crystal & space group & theory & net magnetisation per formula unit [μB] \\
\hline
CuAlBO4 & Pnma & r²SCAN+U & 0.00 \\